Task: estimate the GGA-PBEsol result for HgSiF6 in R-3.
Answer: unit cell volume (hexagonal axes, Z = 3) 307.7 Å³

Q: What does SevenNet-l3i5 (machine-learned potential) give for AgMg in R-3m?
A: The volume of the conventional unit cell (hexagonal axes, 6 atoms) is 114.0 Å³.

Task: estimate the MACE-MPA-0 (machine-learned potential) result for Co2RuSi2 in Fmmm.
Answer: unit-cell volume 245.0 Å³ and number of formula units Z 4

Q: What does r²SCAN give for Cr8Th3LaSi8 in P4/mmm?
A: The cell volume V is 362.0 Å³ and the number of atoms in the cell is 20.

Task: estimate the HSE result for HgAuAgSiSeTe3 in P1.
Answer: unit cell volume 239.3 Å³ and number of formula units Z 1

Q: What does MACE-MPA-0 (machine-learned potential) give for Au4InSi in P-1?
A: The unit cell volume (Z = 2) is 239.0 Å³.

Q: What does PET-OMAD-S (machine-learned potential) give for beta-Lu2Si2O7?
A: The unit cell volume is 279.9 Å³ and the number of atoms in the cell is 22.

Q: What does HSE give for CuRbC2 in P4/mmm?
A: The unit cell volume (Z = 1) is 103.5 Å³ and the volume per atom is 25.87 Å³.

Task: estimate the r²SCAN+rVV10 result for HfNb2Te2 in P4/mmm.
Answer: unit-cell volume (10 atoms) 232.4 Å³

Q: What does r²SCAN give for In2Rh3Mg3 in Pmmm?
A: The unit cell volume (Z = 1) is 133.7 Å³ and the volume per atom is 16.71 Å³.

Q: What does r²SCANh give for Dion–Jacobson layered perovskite Nb2LaCsO7?
A: The cell volume V (11 atoms) is 171.7 Å³ and the volume per atom is 15.61 Å³.

Task: estimate the HSE06+D3 result for SnSe in Cmc21.
Answer: unit cell volume (8 atoms) 201.4 Å³ and volume per atom 25.17 Å³

Task: estimate the PBE+D3(BJ) result for Sc2Sb2S3Te3 in Cm.
Answer: cell volume 526.1 Å³ and number of atoms in the cell 20

Task: estimate the r²SCAN result for AlCu3Ti in R-3m.
Answer: cell volume V (hexagonal axes, 30 atoms) 396.0 Å³

Task: estimate the r²SCAN result for Sr5Ag2 in C2/c.
Answer: cell volume (28 atoms) 1160 Å³ and volume per atom 41.42 Å³

Task: estimate the r²SCAN result for BeMgLa2O5 in Imma.
Answer: volume of the unit cell (36 atoms) 433.4 Å³

Task: estimate the r²SCAN result for PdBa2O2Cl2 in I4/mmm.
Answer: cell volume 290.5 Å³ and number of atoms in the cell 14

Q: What does r²SCAN give for Mo2ReO9 in P-3m1?
A: The conventional cell volume (Z = 1) is 162.4 Å³.

Q: What does GGA-PBEsol give for Bi4Au2YLa in P4mm?
A: The unit cell volume is 208.6 Å³, the number of atoms in the cell is 8 and the volume per atom is 26.07 Å³.

Q: What does optB88-vdW give for hexagonal BaCl2?
A: The volume of the conventional unit cell is 268.6 Å³, the number of formula units Z is 3 and the volume per atom is 29.84 Å³.

Task: estimate the r²SCAN result for CdK2H4 in Pnma.
Answer: conventional cell volume (Z = 4) 508.8 Å³

Q: What does DFT-LDA give for Y2Co2Te in P-6m2?
A: The cell volume (5 atoms) is 101.9 Å³.

Task: estimate the GGA-PBE result for RbBF4 in F-43m.
Answer: volume of the conventional unit cell 875.5 Å³, number of atoms in the cell 24 and volume per atom 36.48 Å³

Q: What does r²SCAN give for Al8ZrHf3 in R3m?
A: The volume of the conventional unit cell (hexagonal axes) is 619.9 Å³ and the number of atoms in the cell is 36.

Task: estimate the PET-OMAD-S (machine-learned potential) result for GaAlAg4Y6 in C2/m.
Answer: cell volume 548.8 Å³ and number of formula units Z 2

Q: What does AM05 give for rutile (TiO2)?
A: The unit cell volume is 62.10 Å³, the number of formula units Z is 2 and the volume per atom is 10.35 Å³.

Q: What does GGA-PBEsol give for SnCo2Mn in Fm-3m?
A: The unit cell volume is 205.4 Å³ and the number of formula units Z is 4.

Task: estimate the r²SCAN+rVV10 result for TlTmTe2 in P63/mmc.
Answer: unit cell volume 265.9 Å³, number of formula units Z 2 and volume per atom 33.24 Å³

Task: estimate the r²SCAN result for MgCuSn3 in Cmmm.
Answer: unit cell volume 484.8 Å³ and number of formula units Z 4

Task: estimate the r²SCAN result for Bi3Se3O in P63/m.
Answer: volume of the conventional unit cell (Z = 2) 399.7 Å³ and volume per atom 28.55 Å³

Task: estimate the r²SCAN result for MnPd4 in Cmmm.
Answer: unit cell volume 297.2 Å³ and number of atoms in the cell 20

Task: estimate the GGA-PBEsol result for InAu4Ag in P-6m2.
Answer: unit-cell volume 106.6 Å³ and number of formula units Z 1